Calculated properties

Within r2SCAN, monoclinic Ca2ScHfO6 (space group P2_1/c) is found to have a formation energy of -3.33 eV atom⁻¹.
rhombohedral As2Sb2S3Se3 (space group R3m) was studied in r2SCAN+D3(BJ), where its formation energy equals -0.17 eV atom⁻¹.
Within r2SCAN+rVV10, monoclinic Ba2SrAl2P4 (space group C2/m) is found to have a formation energy of -1.16 eV atom⁻¹.
triclinic C17H20O2 (space group P-1) was studied in r2SCAN+rVV10, where its formation energy equals -0.17 eV atom⁻¹.
monoclinic CePuBr4 (space group P2/m) was studied in r2SCAN+rVV10, where its formation energy equals -1.84 eV atom⁻¹.
Within optPBE-vdW, tetragonal MnFe2Rh (space group I4/mmm) (remark: doubtful) is found to have a formation energy of 0.09 eV atom⁻¹.
Within PBEsol, tetragonal Ti2FeIr2PdAl2 (space group P-4m2) is found to have a formation energy of -0.83 eV atom⁻¹.
Within HSE06, rhombohedral InGa4Al2P7 (space group R3m) (remark: doubtful: it includes the strain energy of another functional's geometry) is found to have a formation energy of -0.53 eV atom⁻¹.